DFT results

Within PBEsol, Al4C2SSe [I-4] is found to have a conventional cell volume of 252.6 Å³ and a number of formula units Z of 2.

spinel MgRh2O4 was studied in MACE-MPA-0 (machine-learned potential), where its conventional cell volume (56 atoms) equals 649.6 Å³ and its volume per atom equals 11.60 Å³.

Ti2Ni3Pd3 [C222] was studied in PBEsol (remark: doubtful: it relaxed to a cell whose proportions differ from the given one's by over 8%), where its conventional cell volume equals 208.5 Å³ and its number of atoms in the cell equals 16.

Within PET-OMAD-S (machine-learned potential), CdIn2PbAs4 [I-42m] is found to have a conventional cell volume of 462.1 Å³ and a number of atoms in the cell of 16.